Computed values

[VASP (PBE)] boron in silicon (001) strained by −4% and exposed to arsenic at Δμ = −0.31 eV: potential at the clearing threshold = -0.860 eV, distance to the nearest boundary in the phase diagram = 0.55 eV, seg. energy = 0.728 eV